Computed values

compound & symmetry & system & method & result & expt. \\
\hline
Cu2GaBS4 & I-4 & - & a learned potential, harmonic, on a structure that the potential relaxed and DFT didn't & ω_upper/ω_lower of the lowest phonon gap (MLIP, 1 if none) 1.23; E_ZP (ML potential) 53.2 meV per atom; harmonic lattice entropy at 298 K from ML force field phonons 198.4 J/(mol K) & - \\
Bi₂Ge₂S₅ & Pnma & - & PET-MAD, harmonic, on a structure that the potential relaxed and DFT didn't & ω_upper/ω_lower of the lowest phonon gap (MLIP, 1 if none) 1; E_ZP (ML potential) 28.9 meV per atom; harmonic lattice entropy at 298 K from ML force field phonons 337.5 J/(mol K) & - \\
In4Se3S2 & C2/m & element: In & a learned potential, harmonic, on a structure that the potential relaxed and DFT didn't & ω_upper/ω_lower of the lowest phonon gap (MLIP, 1 if none) 1.16; E_ZP (ML potential) 24.7 meV per atom; harmonic lattice entropy at 298 K from ML force field phonons 356.4 J/(mol K); In phonon band center (MLIP) 102 cm^-1; MLIP-predicted per-axis RMS thermal displacement of In atoms at 298 K 0.108 Å & - \\
copper indium zirconium telluride CuInZrTe₄ & P3m1 & - & PET-MAD, harmonic, on a structure that the potential relaxed and DFT didn't & ω_upper/ω_lower of the lowest phonon gap (MLIP, 1 if none) 1; E_ZP (ML potential) 21.6 meV per atom; harmonic lattice entropy at 298 K from ML force field phonons 303.1 J/(mol K) & - \\
strontium lanthanum tungsten nitride Sr₃LaWN₅ & P1̄ & - & PET-MAD, harmonic, on a structure that the potential relaxed and DFT didn't & ω_upper/ω_lower of the lowest phonon gap (MLIP, 1 if none) 1.13; E_ZP (ML potential) 54.3 meV per atom; harmonic lattice entropy at 298 K from ML force field phonons 258 J/(mol K) & - \\
TiRu2P3 & P21/c & - & PET-MAD, harmonic, on a structure that the potential relaxed and DFT didn't & ω_upper/ω_lower of the lowest phonon gap (MLIP, 1 if none) 1.05; E_ZP (ML potential) 45.4 meV per atom; harmonic lattice entropy at 298 K from ML force field phonons 147.6 J/(mol K) & - \\
RbKFe₂Si₂O₈ & P2₁ & - & a learned potential, harmonic, on a structure that the potential relaxed and DFT didn't & ω_upper/ω_lower of the lowest phonon gap (MLIP, 1 if none) 1.05; E_ZP (ML potential) 76.1 meV per atom; harmonic lattice entropy at 298 K from ML force field phonons 295 J/(mol K) & - \\
MnSi₁₅N₃₂ & R3̄ & element: Mn & a learned potential, harmonic, on a structure that the potential relaxed and DFT didn't & ω_upper/ω_lower of the lowest phonon gap (MLIP, 1 if none) 1.12; E_ZP (ML potential) 124.7 meV per atom; harmonic lattice entropy at 298 K from ML force field phonons 283 J/(mol K); Mn phonon band center (MLIP) 372 cm^-1; MLIP-predicted per-axis RMS thermal displacement of Mn atoms at 298 K 0.040 Å & - \\
Sr-Nb compound SrNb & P3̄m1 & - & PET-OMat, harmonic, on a structure that the potential relaxed and DFT didn't & ω_upper/ω_lower of the lowest phonon gap (MLIP, 1 if none) 1; E_ZP (ML potential) 19.7 meV per atom; harmonic lattice entropy at 298 K from ML force field phonons 92.0 J/(mol K) & - \\
nickel cobalt molybdenum sulfide NiCoMoS₄ & I4̄2d & - & PET-OMat, harmonic, on a structure that the potential relaxed and DFT didn't & ω_upper/ω_lower of the lowest phonon gap (MLIP, 1 if none) 1.02; E_ZP (ML potential) 47.8 meV per atom; harmonic lattice entropy at 298 K from ML force field phonons 165.2 J/(mol K) & - \\
zinc pyrovanadate (Zn2V2O7) & P1̄ & - & a learned potential, harmonic, on a structure that the potential relaxed and DFT didn't & ω_upper/ω_lower of the lowest phonon gap (MLIP, 1 if none) 1.27; E_ZP (ML potential) 71.5 meV per atom; harmonic lattice entropy at 298 K from ML force field phonons 216 J/(mol K) & - \\
Ca-Mg-Bi compound CaMg₅Bi₃ & P3̄m1 & - & PET-MAD, harmonic, on a structure that the potential relaxed and DFT didn't & ω_upper/ω_lower of the lowest phonon gap (MLIP, 1 if none) 1; E_ZP (ML potential) 26.5 meV per atom; harmonic lattice entropy at 298 K from ML force field phonons 352.8 J/(mol K) & - \\
lithium palladium hydride Li₂PdH₆ & Fm3̄m & element: Li & a learned potential, harmonic, on a structure that the potential relaxed and DFT didn't & ω_upper/ω_lower of the lowest phonon gap (MLIP, 1 if none) 2.08; E_ZP (ML potential) 147.4 meV per atom; harmonic lattice entropy at 298 K from ML force field phonons 124.2 J/(mol K); Li phonon band center (MLIP) 232 cm^-1; MLIP-predicted per-axis RMS thermal displacement of Li atoms at 298 K 0.161 Å & - \\
Sr2FeAuS4 & Pmm2 & - & PET-OMat, harmonic, on a structure that the potential relaxed and DFT didn't & ω_upper/ω_lower of the lowest phonon gap (MLIP, 1 if none) 1.04; E_ZP (ML potential) 31.1 meV per atom; harmonic lattice entropy at 298 K from ML force field phonons 293.6 J/(mol K) & - \\
nickel tin telluride NiSn₂Te₃ & P6₃/mmc & - & PET-MAD, harmonic, on a structure that the potential relaxed and DFT didn't & ω_upper/ω_lower of the lowest phonon gap (MLIP, 1 if none) 1.09; E_ZP (ML potential) 21.4 meV per atom; harmonic lattice entropy at 298 K from ML force field phonons 265.2 J/(mol K) & - \\
Ba₂Mg(BO₃)₂ & R3̄m & - & a learned potential, harmonic, on a structure that the potential relaxed and DFT didn't & ω_upper/ω_lower of the lowest phonon gap (MLIP, 1 if none) 1.3; E_ZP (ML potential) 86.6 meV per atom; harmonic lattice entropy at 298 K from ML force field phonons 209 J/(mol K) & - \\
bismuth iron gallium oxide Bi₃Fe₂GaO₉ & Cc & - & a learned potential, harmonic, on a structure that the potential relaxed and DFT didn't & ω_upper/ω_lower of the lowest phonon gap (MLIP, 1 if none) 1.15; E_ZP (ML potential) 57.2 meV per atom; harmonic lattice entropy at 298 K from ML force field phonons 351 J/(mol K) & - \\
zirconium vanadium germanide ZrVGe₂ & P4/nmm & - & PET-OMat, harmonic, on a structure that the potential relaxed and DFT didn't & ω_upper/ω_lower of the lowest phonon gap (MLIP, 1 if none) 1; E_ZP (ML potential) 34.2 meV per atom; harmonic lattice entropy at 298 K from ML force field phonons 121.2 J/(mol K) & - \\
SrZrGeO5 & C2/c & - & a learned potential, harmonic, on a structure that the potential relaxed and DFT didn't & ω_upper/ω_lower of the lowest phonon gap (MLIP, 1 if none) 1.06; E_ZP (ML potential) 67.7 meV per atom; harmonic lattice entropy at 298 K from ML force field phonons 164.8 J/(mol K) & - \\
calcium pyroniobate (Ca2Nb2O7) & Cc & - & a learned potential, harmonic, on a structure that the potential relaxed and DFT didn't & ω_upper/ω_lower of the lowest phonon gap (MLIP, 1 if none) 1.05; E_ZP (ML potential) 65.1 meV per atom; harmonic lattice entropy at 298 K from ML force field phonons 219 J/(mol K) & Ca2Nb2O7 (phase not stated): standard entropy 212.4 J/(mol K) (298.15 K, low-temperature heat capacity) \\
Sc2GeS5 & C2/m & - & a learned potential, harmonic, on a structure that the potential relaxed and DFT didn't & ω_upper/ω_lower of the lowest phonon gap (MLIP, 1 if none) 1; E_ZP (ML potential) 44.4 meV per atom; harmonic lattice entropy at 298 K from ML force field phonons 211.2 J/(mol K) & - \\
(SF3)(BF4) & P213 & - & a learned potential, harmonic, on a structure that the potential relaxed and DFT didn't & ω_upper/ω_lower of the lowest phonon gap (MLIP, 1 if none) 1.14; E_ZP (ML potential) 81.1 meV per atom; harmonic lattice entropy at 298 K from ML force field phonons 216.9 J/(mol K) & - \\
ferric titanate (Fe2TiO5) & C2/c & - & a learned potential, harmonic, on a structure that the potential relaxed and DFT didn't & ω_upper/ω_lower of the lowest phonon gap (MLIP, 1 if none) 1; E_ZP (ML potential) 69.4 meV per atom; harmonic lattice entropy at 298 K from ML force field phonons 136.8 J/(mol K) & Fe2TiO5 (pseudobrookite, Cmcm): standard entropy 156.48 J/(mol K) (298 K) \\
scandium gallium nitride ScGa₂N₃ & Imm2 & - & PET-MAD, harmonic, on a structure that the potential relaxed and DFT didn't & ω_upper/ω_lower of the lowest phonon gap (MLIP, 1 if none) 1; E_ZP (ML potential) 74.3 meV per atom; harmonic lattice entropy at 298 K from ML force field phonons 97.8 J/(mol K) & - \\